DFT results

[r2SCAN+rVV10] hexagonal Gd₃Mg₃In₂Pb (P-62m): largest atomic magnetic moment = 7.20 Bohr magnetons, magnetic polarization J = 1.10 T, abs((N_↑ − N_↓)/(N_↑ + N_↓)) at E_F = 77 %, energy gain of the FM state over the most stable alternative spin configuration = 12 meV per magnetic atom